Simulation summary

Task: estimate the r2SCAN result for CsGaO2 (cesium gallium oxide) (space group #122).
Answer: conventional cell volume 285.3 Å³ and number of formula units Z 4